Computed values

We ran PBE on RuC2 (Pmmn) (remark: doubtful: it relaxed to a cell whose proportions differ from the given one's by over 8%) and found that its unit cell volume is 58.71 Å³ and its number of formula units Z is 2.
We ran Stillinger-Weber (force field) on zinc-blende cadmium selenide and found that its unit cell volume is 221.4 Å³ and its number of formula units Z is 4.
We ran MACE-MPA-0 (machine-learned potential) on Ni3AgCu2Al2 (R3m) and found that its unit cell volume (hexagonal axes, 24 atoms) is 304.2 Å³ and its volume per atom is 12.68 Å³.
When TiTaRuCo (P4mm) is calculated with PBEsol, the unit cell volume is 56.40 Å³ and the number of atoms in the cell is 4.
When Ti2RuNiSb2 (I-42d) is calculated with r2SCAN, the unit cell volume is 434.8 Å³, the number of atoms in the cell is 24 and the volume per atom is 18.12 Å³.
We ran r2SCAN on Ba3Ru2O7 (I4/mmm) and found that its unit cell volume is 345.8 Å³ and its number of formula units Z is 2.
When CoSnCl5F (P1) is calculated with r²SCAN+rVV10, the unit cell volume is 167.0 Å³ and the number of atoms in the cell is 8.
When ordered Ba0.25Sr0.75O2 (Immm) is calculated with HSE06, the unit cell volume (24 atoms) is 352.1 Å³ and the volume per atom is 14.67 Å³.
When zinc fluoride (Fm-3m) is calculated with SevenNet-0 (machine-learned potential), the unit cell volume is 129.2 Å³ and the number of atoms in the cell is 12.
When ScZrGe4 (Amm2) is calculated with r2SCAN, the unit cell volume is 219.7 Å³ and the number of atoms in the cell is 12.
When NbRuZn (P63/mmc) is calculated with MACE-MPA-0 (machine-learned potential), the unit cell volume (6 atoms) is 90.78 Å³.
We ran PBEsol+D3 on AlB2P2Sb (P3m1) and found that its unit cell volume (Z = 1) is 98.22 Å³.
We ran r2SCAN on α-LiGaO2 (R-3m) and found that its unit cell volume (hexagonal axes, Z = 3) is 105.5 Å³ and its volume per atom is 8.790 Å³.
When Sr8Y3Cu8Nb4O29(BO3) (P1) is calculated with r²SCAN+U, the unit cell volume (56 atoms) is 692.2 Å³.
We ran LDA on Al2B2P3Sb (R3m) and found that its unit cell volume (hexagonal axes) is 412.4 Å³ and its number of atoms in the cell is 24.
We ran r2SCAN on HfCoGa5 (P4/mmm) and found that its unit cell volume (7 atoms) is 109.6 Å³ and its volume per atom is 15.66 Å³.
We ran r2SCAN on Li8Rh4O11 (P1) and found that its unit cell volume is 210.7 Å³ and its number of atoms in the cell is 23.
When ordered W0.25Mo0.75S1.5Se0.5 (P3m1) is calculated with PET-OMAD-S+D3(BJ) (machine-learned potential), the unit cell volume (12 atoms) is 202.7 Å³ and the volume per atom is 16.89 Å³.
We ran r²SCAN+rVV10 on K2AgVS4 (I-42m) and found that its unit cell volume is 369.0 Å³, its number of formula units Z is 2 and its volume per atom is 23.06 Å³.
We ran WC on MgHgSi2Sb4 (I-4) and found that its unit cell volume is 485.3 Å³, its number of formula units Z is 2 and its volume per atom is 30.33 Å³.
We ran r2SCAN on YHg2 (P6/mmm) and found that its unit cell volume is 71.52 Å³ and its number of atoms in the cell is 3.
We ran r²SCAN+D3(BJ)-ATM on In7PAs6 (R3) and found that its unit cell volume (hexagonal axes) is 1166 Å³ and its number of formula units Z is 3.
When TaAs (I41md) is calculated with r2SCAN, the unit cell volume (8 atoms) is 139.3 Å³ and the volume per atom is 17.41 Å³.
When Ti4Fe3Rh (P4/mmm) is calculated with r2SCAN (remark: doubtful), the unit cell volume is 108.6 Å³ and the number of formula units Z is 1.
We ran r²SCAN+rVV10 on InAuB2C2 (P-3m1) (remark: doubtful: it relaxed to a cell whose proportions differ from the given one's by over 8%) and found that its unit cell volume (6 atoms) is 68.60 Å³ and its volume per atom is 11.43 Å³.
When SbB5N6 (Amm2) is calculated with GFN1-xTB (tight binding), the unit cell volume (24 atoms) is 251.7 Å³.
We ran EAM (force field) on PdNi (Imma) and found that its unit cell volume is 210.7 Å³, its number of formula units Z is 8 and its volume per atom is 13.17 Å³.
When Sr2CoO2Cl2 (I4/mmm) is calculated with SevenNet-l3i5 (machine-learned potential), the unit cell volume is 258.0 Å³ and the number of atoms in the cell is 14.
We ran r2SCAN on CuBe7Zn4 (R-3m) and found that its unit cell volume (hexagonal axes, 36 atoms) is 364.0 Å³.
When CaMgSi (Pnma) is calculated with vdW-DF3-opt2, the unit cell volume (Z = 4) is 268.7 Å³.
When ScIn2GaN4 (P3m1) is calculated with PET-MAD-S 1.6 (machine-learned potential), the unit cell volume (8 atoms) is 114.0 Å³.
We ran PBEsol on CaAl2SiSn (P3m1) and found that its unit cell volume (Z = 1) is 115.0 Å³.